First-principles data

Formula & Space group & Method & Result \\
\hline
Na2FeC5N6H4O3 & Pnnm & MS1 & unit cell volume (84 atoms) 1156 Å³; volume per atom 13.76 Å³ \\
PdPtZn$_{10}$ & C2/m & DFT-PBEsol & unit cell volume (Z = 2) 329.5 Å³ \\
Ba$_{2}$PtNi$_{3}$ & R$\bar{3}$m & DFT-HSE06 & unit cell volume (hexagonal axes, 18 atoms) 335.7 Å³; volume per atom 18.65 Å³ \\
BaThRu4B4 & F222 & DFT-r2SCAN & unit cell volume 613.6 Å³; number of formula units Z 4 \\